NiAl2 (P-3m1, no. 164) / MACE-MPA-0 (machine-learned potential) (remark: without LO-TO splitting) / highest zone-center phonon 305 cm-1
AuAsTe (Pca21) / HSE06 with spin-orbit coupling / spin splitting at the conduction edge in HSE06 73 meV
BeCO3 (beryllium carbonate) (P3121, no. 152), start: r²SCAN / GW (G₀W₀@r2SCAN) / computed band gap 10.0 eV
KO3Br (R3m, no. 160), +2.4% biaxial strain in the (0001) plane / r²SCAN / electron effective mass 0.68 m_e
ThS2 (thorium disulphide) (Fm-3m, no. 225), (111) face / r2SCAN+rVV10 / surface energy 0.7 J/m2
CrTiNb2O8 (Imm2) / r2SCAN+rVV10 / computed least direct gap 0.20 eV
PdAg2Cd (P4/mmm) / GGA-PBEsol / resistivity at 300 K 4 μΩ cm
CsK2As7 (P-1, no. 2) / r²SCAN / density 3.54 g/cm³ / cohesive energy 2.72 eV/atom